- BaO4Ru (I41/a, tetragonal): r2SCAN meta-GGA (remark: not the ground state) volume of the unit cell (24 atoms) 400.1 Å³
- AgCl6CuTc (R3, rhombohedral): DFT-LDA unit cell volume (hexagonal axes) 536.6 Å³, number of formula units Z 3